Calculated properties

Ti6CuSb2 in P-62m; r2SCAN meta-GGA; volume: 17.6 Å³ per atom
WNi3Zn2 in P4/mmm; r2SCAN+SOC; density of states within about 0.2 eV of the Fermi level: 0.541 states/eV per atom
Hf2TiN in Immm, (105) surface; r2SCAN meta-GGA; surface energy: 2.14 J/m²
NaScPb2O6 in R3, -0.5% biaxial strain in the (10-10) plane; DFT (PBEsol); energy relative to the unstrained cell: 0.359 meV/atom; mean in-plane stress, positive in tension: -0.867 GPa
Sr2Ir4Sn3Sb in P-4m2, Mössbauer signal from 121Sb nuclei; r2SCAN meta-GGA; isomer shift against InSb (Sb): 1.82 mm/s; quadrupole coupling (Sb): 4.79 mm/s; field gradient Vzz (Sb): -10.9 ×10²¹ V/m²; field gradient's asymmetry (Sb): 0.00
Nd3CuSnS7 in P63; r2SCAN meta-GGA (remark: signs depend on the cell's orientation); ions' part of the Pockels coefficient (r33): 1.58 pm/V; ions' part of the Pockels coefficient (r13): -1.17 pm/V; ions' part of the Pockels coefficient (r51): -0.68 pm/V; ions' part of the Pockels coefficient (r41): -0.08 pm/V
Sr2CaUO6 in P21/c; r2SCAN meta-GGA; bulk over shear modulus: 2.12; longitudinal sound speed: 5.46 km/s; transverse sound speed: 2.94 km/s; mean sound speed: 3.28 km/s; Debye temperature: 394 K; minimum lattice thermal conductivity: 1.0 W/(m K)
ScPSe2S2 in P-1; r2SCAN+rVV10; shear modulus: 15.3 GPa; Young's modulus: 38.1 GPa; Poisson ratio: 0.24; density: 3.54 g/cm³; hydrostatic bulk modulus: 21.6 GPa; universal anisotropy index: 2.7
Ti6BeSb2 in P-62m; r2SCAN meta-GGA; colour CIELAB (L*): 75; colour CIELAB (a*): 2; colour CIELAB (b*): -1; colour CIELAB (C*): 2
CaAuAl4 in Cmcm; r2SCAN meta-GGA; colour CIELAB (L*): 83; colour CIELAB (a*): 1; colour CIELAB (b*): -2; colour CIELAB (C*): 2
Sr4Pt4Si in P42/n; r2SCAN meta-GGA; resistivity times mean free path along worst axis: 32.2 ×10⁻¹⁶ Ω m²
ZrSn3O8 in I-42m; DFT (PBEsol) (remark: doubtful: the cell and its end members may not have kept one structure); energy of mixing from ZrO2 and SnO2 in the P42/nmc structure: -5.383 meV/atom
TaRuP in Pnma; r2SCAN meta-GGA; states at Fermi level with spin-orbit coupling: 0.21 per eV per atom; cohesive energy with spin-orbit coupling: 6.51 eV/atom
AcMgGeI in R-3m; r2SCAN+rVV10; distance to the next valence band: 0.00 eV
bismuth magnesium titanate (Bi2MgTiO6) in R3; r2SCAN meta-GGA; depth of the self-trapped electron's level: 1.29 eV; electron self-trapping energy: 0.47 eV; self-trapping energy of an electron on a metal or metalloid: 0.47 eV
R-3m Ti5Al2C3(0001) on Pnma LaYO3(110); r2SCAN+rVV10; shortest distance across: 2.07 Å; interface dipole: 4.16 eV